Computed values

rutile SnO2 in P42/mnm, Sn vacancy by HSE06 (remark: v_Sn(0) can rearrange into a lower defect; the host may rearrange around v_Sn(0); v_Sn can rearrange into a lower defect; shallow levels aren't counted) -> maximum stable defect charge q 0 e
polar orthorhombic HfO₂ in Pca2₁, nearest-neighbor Al_Hf–Al_Hf pair by HSE06 (remark: the host may rearrange around Al_Hf–Al_Hf(0); shallow levels aren't counted) -> maximum stable defect charge q 0 e
ZnSe, nearest-neighbor Cl_Se–V_Se pair by HSE06 (remark: shallow levels aren't counted) -> maximum stable defect charge q 3 e
anatase TiO₂, nearest-neighbor F_O–N_O pair by HSE06 (remark: F_O–N_O(+8) may not be converged; shallow levels aren't counted) -> maximum stable defect charge q 8 e